First-principles data

compound, space group, functional, net moment [μB/formula unit]
NaCu4TeSe3, P-6m2, r2SCAN, 0.00
Ru3As4Te2, "Pnnm, #58", r2SCAN+rVV10, 0.00